Simulation summary

Formula, Symmetry, Method, Remark, Result
2H-VTe2, P63/mmc, HSE06+D3(BJ), -, cell volume V 140.7 Å³; number of formula units Z 2
MgCo₄P₁₂O₃₆, "P1, triclinic", r2SCAN+U, -, unit cell volume (53 atoms) 634.4 Å³; volume per atom 11.97 Å³
BeTeCl₂, "I4̄m2, tetragonal", r2SCAN+rVV10, -, volume of the unit cell (24 atoms) 547.4 Å³
Cu₂TlAlSe₃S, "P1, triclinic", HSE06, -, unit-cell volume 183.4 Å³; number of formula units Z 1
GaIn2B2As5, Cm, HSE06, -, cell volume V (Z = 2) 412.2 Å³; volume per atom 20.61 Å³
MoAl₂, "Cmmm, orthorhombic", PBE, -, conventional cell volume 183.4 Å³; number of formula units Z 4; volume per atom 15.29 Å³
CuAl2-type CuIn2, I4/mcm, SevenNet-0 (machine-learned potential), -, conventional cell volume 244.9 Å³; number of atoms in the cell 12
Pd₅Ni, "P4/mmm, tetragonal", OFR2, -, unit cell volume 84.04 Å³; number of atoms in the cell 6
TiMoZnAl, "Pmmm, orthorhombic", r2SCAN, -, volume of the conventional unit cell (Z = 1) 59.85 Å³
TiNiCd, P-62m, MACE-MPA-0 (machine-learned potential), -, volume of the conventional unit cell (9 atoms) 141.6 Å³; volume per atom 15.73 Å³
LaSc₂NO₂, "P3̄m1, trigonal", MACE-MPA-0 (machine-learned potential), -, volume of the unit cell (Z = 1) 78.70 Å³
ordered KI₀.₇₅Cl₀.₂₅, "Pm3̄m, cubic", r2SCAN, -, unit cell volume 334.7 Å³; number of atoms in the cell 8; volume per atom 41.84 Å³
PbCdSn₂Sb₄, "I4̄, tetragonal", r2SCAN, -, unit cell volume (Z = 2) 608.0 Å³
LiFeP, "P4/nmm, tetragonal", PBEsol, -, cell volume V (6 atoms) 78.60 Å³
CaPdCoP₂, "F222, orthorhombic", r2SCAN, -, unit cell volume 309.6 Å³; number of formula units Z 4
NaBaNdWO₆, "F4̄3m, cubic", r2SCAN, -, cell volume V 610.8 Å³; number of formula units Z 4
Pb₂LaBiO₆, "C2/m, monoclinic", SOGGA, -, cell volume V (20 atoms) 322.1 Å³
Al₃As₂Sb, "Imm2, orthorhombic", N12, -, cell volume 290.9 Å³; number of atoms in the cell 12; volume per atom 24.24 Å³
CoNiSi4, P4/nmm, RPBE, -, unit cell volume 158.5 Å³; number of formula units Z 2
AlTaO₄, "P4̄m2, tetragonal", MACE-MPA-0 (machine-learned potential), -, volume of the unit cell (6 atoms) 61.09 Å³
ordered Hf₂.₅Zr₀.₅C, "C2, monoclinic", r2SCAN, -, unit cell volume 290.6 Å³; number of atoms in the cell 16; volume per atom 18.16 Å³
Zr₃Mo₃Bi₂, "R32, rhombohedral", PET-MAD-S 1.6 (machine-learned potential), -, "volume of the unit cell (hexagonal axes, Z = 3) 470.0 Å³"
Pb₂Bi₂S₅, "P3̄m1, trigonal", rev-vdW-DF2, -, unit cell volume 461.8 Å³; number of formula units Z 2; volume per atom 25.65 Å³
Li₃MnTaO₅, "P1̄, triclinic", r2SCAN+U, -, cell volume V 196.8 Å³; number of formula units Z 2
MoZrN₂, "P6̄m2, hexagonal", MACE-MPA-0 (machine-learned potential), doubtful: it relaxed to a cell whose proportions differ from the given one's by over 8%, conventional cell volume 44.69 Å³; number of atoms in the cell 4
delafossite CuInO₂, -, optB88-vdW, -, conventional cell volume (hexagonal axes) 172.6 Å³; number of formula units Z 3
Tb₂Fe₂CSi₂, "C2/m, monoclinic", PBEsol, -, volume of the conventional unit cell 206.9 Å³; number of atoms in the cell 14; volume per atom 14.78 Å³
PdPtGeSi, P4mm, PBEsol, -, volume of the conventional unit cell 59.72 Å³; number of formula units Z 1
ZrTa₅C₂, "P2₁/m, monoclinic", r2SCAN, -, volume of the unit cell (Z = 10) 1224 Å³
PbTi₃O₈, "Cmmm, orthorhombic", MACE-MPA-0 (machine-learned potential), -, unit-cell volume 279.2 Å³; number of formula units Z 2
Am(SO₄)(OH), "P2₁/c, monoclinic", r2SCAN, -, unit-cell volume 368.0 Å³; number of atoms in the cell 32; volume per atom 11.50 Å³
SrCoMoN₃, "P2₁/c, monoclinic", r2SCAN, -, cell volume V (Z = 4) 349.2 Å³; volume per atom 14.55 Å³